Formula; Space group; Functional; ρ(300 K) for 8 nm × 8 nm wire [μΩ cm]
Zr4CuGe; I422; PBEsol; 63.9